r2SCAN predicts that TaNbMn$_{4}$Sn$_{2}$(113) surface (space group P4/mmm) has a WF of 4.17 eV.
r2SCAN gives Ba$_{4}$Bi$_{3}$O$_{10}$ (space group I4/mmm) a net magnetic moment μ of 0.00 μ_B/atom.
r2SCAN gives Rb$_{3}$H$_{3}$P$_{2}$O$_{8}$ (space group C2/m) an E above hull of 0.0 meV per atom, an atomisation energy per atom of 4.50 eV/atom and a calculated density of 3.27 g/cm³.
HSE06 gives Ti on Zr's site in HfZrO4 (space group Cmmm) (remark: further charges may be stable) a transition level ε(2+/0) measured from the VBM of 0.48 eV, a transition level ε(2+/0) measured down from the CBM of 4.82 eV, a transition level ε(0/1-) measured from the VBM of 3.44 eV, a transition level ε(0/1-) measured down from the CBM of 1.87 eV, a transition level ε(1-/2-) measured from the VBM of 5.01 eV and a transition level ε(1-/2-) measured down from the CBM of 0.29 eV.
HSE06 gives Hf replacing Sc (Hf$_{Sc}$) in Sc$_{2}$Se$_{3}$ (space group C2/m) (Wyckoff site 4g, x = 0, y = 0.33, z = 0) a transition level ε(1+/0) measured from the VBM of 1.39 eV and a transition level ε(1+/0) measured down from the CBM of 0.01 eV.
r2SCAN+rVV10 shifted to the HSE06 gap gives SeS$_{2}$ (space group C2) a long-wavelength index of refraction of 2.56, an electronic dielectric constant of 6.57, a real part of the complex refractive index at 589 nm of 2.80, a zero-frequency electronic birefringence Δn(0) of 0.708, a Δn(589 nm) of 0.866 and a direct absorption edge (α = 1 μm⁻¹) of 2.70 eV.
r2SCAN gives SnGe$_{3}$(100) surface (space group P$\bar{4}$m2) (top layer SnGe, then 2 Ge) a WF of 4.46 eV.
r2SCAN gives CaAgAu$_{3}$ (space group Cmcm) a L* of 82, a CIE 1976 a* coordinate of 2, a b* coordinate in CIELAB colour space of 6 and a chroma C* of 7.